First-principles data

Cu$_6$Zn (R-3) was studied in DFT (r2SCAN), where its unscreened Drude plasma frequency ħω_p equals 8.75 eV, its lowest of the three principal unscreened plasma energies equals 8.70 eV, its energy of the lowest-lying plasmon equals 13.52 eV, its −ε$_1$/ε$_2$ at 633 nm equals 2.7, its solar absorptance of an opaque sample equals 16 % and its luminous transmittance of a 10 nm thick film equals 44 %.